Computed values

Within r2SCANh, α-Sr3(PO4)2 in R-3m is found to have a c33 of 205 GPa, a c44 of 48.5 GPa and a c66 of 47.5 GPa.
ScIrGe in Pnma was studied in r2SCAN with spin–orbit coupling (remark: The undoped crystal's own electrons and holes change the coefficient by 10 μV/K or more up to 10²¹ per cm³ at 300 K, up to 10²¹ at 600 K and up to 10²¹ at 900 K, and the second set's often at heavier doping and lower temperature too. Those values, of which some even have their sign reversed, hang on the overlap, and on giving electrons and holes the same relaxation time. HSE06 gives these bands no gap), where its electrical conductivity per relaxation time σ/τ of the undoped material at room temperature equals 53 ×10¹⁸ per Ω m s, its electrical conductivity per relaxation time σ/τ of the undoped material at 600 K equals 56 ×10¹⁸ per Ω m s and its electrical conductivity per relaxation time σ/τ of the undoped material at 900 K equals 60 ×10¹⁸ per Ω m s.
Within DFT-HSE06, K7N12Cl in R-3 is found to have a highest N on-site moment magnitude within atom-centered spheres of 0.16 μ_B.
BaMnSi in P4/nmm was studied in r2SCAN+rVV10, where its mean atoms-in-molecules (AIM) basin volume for Ba equals 30.1 Å3, its mean atoms-in-molecules (AIM) basin volume for Mn equals 15.3 Å3 and its mean atoms-in-molecules (AIM) basin volume for Si equals 31.0 Å3.
Within r2SCAN0, Sr23ScZr4O32 in Cmmm is found to have an average volume per atom of 16.9 Å3/atom.
Sr5Cu2O8 in I4/mmm was studied in DFT-r2SCAN, where its effective mass of electrons equals 0.78 m0.
RaPuF6 in R-3m was studied in r2SCAN shifted to the HSE06 gap, where its n_o(589 nm) equals 1.37 and its n (E ∥ c, λ = 589 nm) equals 1.38.
Within r2SCAN+U, NiAlIrO6 in P-31c is found to have a modulus of elasticity in shear of 90.9 GPa, an elastic modulus (E) of 229 GPa, a Poisson's ratio of 0.26, a density of 6.97 g/cc, a K of 153 GPa and an A_U of 0.28.
Within HSE06 with spin–orbit coupling, BaLaAuTe3 in Cmcm is found to have a thermopower S (undoped, a direction, 900 K) of -87 uV/K, a Seebeck coefficient along b at zero doping and T = 600 K of 221 uV/K, a Seebeck coefficient along b at zero doping and T = 900 K of 142 uV/K, a Seebeck coefficient S_c of the undoped material at 600 K of 344 uV/K and a Seebeck coefficient S_c of the undoped material at 900 K of 270 uV/K.
Eu2TiSbO7 in Ima2 was studied in DFT-r2SCAN, where its net magnetization equals 1.18 μB per atom.
A (100) slab of BaAl4S7 in Pmn21 (top layer AlS2, then Al2S2, from the bulk band edges) was studied in DFT-HSE06, where its CBM depth below vacuum equals 2.80 eV.
As measured, WSi2 (I4/mmm) has a formation enthalpy of -22.2 kcal/mol (298 K). Within PET-MAD (a learned potential that was trained on r2SCAN), at its own relaxed structure and not DFT's, tetragonal WSi2 in I4/mmm is found to have a formation energy of -0.31 eV per atom.
Within r2SCAN+rVV10, the 121Sb Mössbauer spectrum of SbAs2 in C2/m is found to have an isomeric shift of Sb referred to InSb of -3.08 mm/s, an antimony nuclear quadrupole coupling e²Qq of 5.78 mm/s, a V_zz at the Sb nucleus of -13.2 ×10²¹ V/m² and a η_Q(Sb) of 0.70.
Conduction electrons in Ba4Nb2WO12 in R3m was studied in r2SCAN with spin–orbit coupling, where its peak τ-scaled power factor σS²/τ at room temperature equals 6.9 ×10¹⁰ W/(m K² s), its peak τ-scaled power factor σS²/τ at 600 K equals 22 ×10¹⁰ W/(m K² s) and its peak τ-scaled power factor σS²/τ at 900 K equals 35 ×10¹⁰ W/(m K² s).
Holes in TiTa(PO4)3 in R3c was studied in r2SCAN with spin–orbit coupling (remark: The holes are so heavy that they may hop rather than move in bands, which the calculation assumes), where its thermopower at 600 K for a doping level of 1e+18 cm⁻³ equals 785 uV/K, its thermopower at 600 K for a doping level of 1e+19 cm⁻³ equals 587 uV/K, its thermopower at 600 K for a doping level of 1e+20 cm⁻³ equals 389 uV/K and its thermopower at 600 K for a doping level of 1e+21 cm⁻³ equals 192 uV/K.
Ti5Nb2O14 in Cmmm was studied in DFT-r2SCAN, where its modulus of elasticity in shear equals 107 GPa and its elastic modulus (E) equals 278 GPa.